compound, symmetry, case, theory, remark, result
Sc5PS5, #12, -, DFT-r2SCAN, -, bulk modulus K 89 GPa
MnAgO4, #14, "N-on-O substitution (N_{O}), site 4e at 0.42 0.62 0.84", r2SCAN with HSE06 band edges, further charges may be stable, number of unpaired electrons in the +2 charge state 1; number of unpaired electrons in the +1 charge state 0.00; number of unpaired electrons in the -1 charge state 0.00
Ca2CuNiN2, P42/mnm, -, DFT-r2SCAN, -, formation enthalpy -0.69 eV atom⁻¹
CaAlO4B, #37, "Li-on-Ca substitution (Li_{Ca}), in the growth that favours it most", r2SCAN with HSE06 band edges, further charges may be stable, "E_f(q = +1, EF = E_VBM) 2.28 eV; E_f(q = 0, EF = E_VBM) 2.27 eV; E_f(q = -1, EF = E_VBM) 4.47 eV"
UCa2Tl3Se6, #12, -, r2SCAN+rVV10 shifted to the HSE06 gap, -, RI at 589 nm (vibration direction 19° from b) 3.19; refractive index for 589 nm light polarised at an angle of 22° to the a-axis 3.24; n at 589 nm along the indicatrix axis 29° from the crystallographic c axis 3.42
alpha-ThSi2-type SrSi2, -, -, DFT-r2SCAN, -, average Bader volume of Sr 18.7 Å³; average Bader volume of Si 24.8 Å³
rutile SnO2, #136, C-on-O substitution (C_{O}), PBE0, -, (2+/-) charge transition level above the VBM 2.91 eV
AgBSe2, Pna21, -, DFT-r2SCAN, -, hull distance 71 meV atom⁻¹; cohesive energy per atom 3.64 eV atom⁻¹; D_calc 5.94 g/cc
C28H36N12, #2, -, r2SCAN+rVV10, -, formation enthalpy 0.04 eV atom⁻¹
Ti4AsN3, #194, -, DFT-r2SCAN, -, average volume per atom 11.1 Å³ per atom
rock salt HfN, -, Sb as a dilute alloying solute, DFT-r2SCAN, it replaces Hf, solution energy at the solubility limit 6.57 eV; solute misfit volume 6.4 Å³ per solute atom
InSc2CuN, #123, -, rev-vdW-DF2, -, formation enthalpy -0.79 eV atom⁻¹
CdLiCsP2O7, #26, -, DFT-r2SCAN, -, average Bader volume of Cs 35.9 Å³; average Bader volume of Li 3.0 Å³; average Bader volume of Cd 15.6 Å³; average Bader volume of P 2.9 Å³; average Bader volume of O 17.0 Å³
wolframite-type WFeO4, -, -, BLYP, in its own antiferromagnetic order, net magnetization 0.00 μB/atom
AlCl3, #148, -, r2SCAN with spin–orbit coupling, -, valence-band spin splitting 0.00 meV; linear-in-k valence-band spin-splitting parameter 0.00 eV Å; spin-splitting energy ΔE (CB) 0.00 meV; conduction-band spin-splitting constant α 0.00 eV Å
NiLuO3 perovskite, #14, -, DFT-r2SCAN, -, magnetisation μ0M 0.23 T
HfMnCa2O6, #14, -, r2SCAN+U, -, bulk modulus K 184 GPa
PtLaSb, #216, -, r2SCAN+rVV10, -, G-modulus 30.2 GPa; elastic modulus (E) 81.9 GPa; Poisson ratio 0.36; D_calc 9.59 g/cc; bulk modulus (K) 95.8 GPa; elastic anisotropy index Aᵁ 1.3
Ga2Sn2Bi, P4/mbm, -, r2SCAN+rVV10, -, "Drude plasma frequency 7.06 eV; Fermi-surface rms average of vF 10.5 ×10⁵ m/s; ρ0λ product 11.0 ×10⁻¹⁶ Ω m²; ħω_p,min 6.30 eV; Drude plasma energy (maximum over directions) 8.38 eV; ρλ along the most favorable axis 8.54 ×10⁻¹⁶ Ω m²"
CsTeSe3, #14, -, r2SCAN+rVV10, -, Cs 5p orbital occupancy per atom 6.0; occupied Cs 5p band centre relative to the VBM -8.71 eV; Te 5s orbital occupancy per atom 1.9; occupied Te 5s band centre relative to the VBM -11.15 eV; Te 5p orbital occupancy per atom 3.8; occupied Te 5p band centre relative to the VBM -3.23 eV
Ga3RhSr2, #194, -, DFT-r2SCAN, -, ρλ along the worst axis 26.7 ×10⁻¹⁶ Ω m²
Ag3Te, #139, -, DFT-r2SCAN, -, average interband ε₂ between 800 and 2500 nm 17
Sr2Ca3Sb4, P21/c, holes, r2SCAN with spin–orbit coupling, "The undoped crystal's own electrons and holes change the coefficient by 10 μV/K or more up to 10¹⁸ per cm³ at 300 K, up to 10²⁰ at 600 K and up to 10²⁰ at 900 K, and the second set's often at heavier doping and lower temperature too. Those values, of which some even have their sign reversed, hang on the gap, and on giving electrons and holes the same relaxation time. r2SCAN usually makes a gap too narrow. HSE06 gives these bands a gap of 0.52 eV", thermopower S with 1e+18 carriers/cm³ at 900 K -92 μV K⁻¹; thermopower S with 1e+19 carriers/cm³ at 900 K -79 μV K⁻¹; thermopower S with 1e+20 carriers/cm³ at 900 K 37 μV K⁻¹; thermopower S with 1e+21 carriers/cm³ at 900 K 114 μV K⁻¹
Ca4Mg2As2BiSb, #8, -, DFT-PBEsol, -, average volume per atom 27.6 Å³ per atom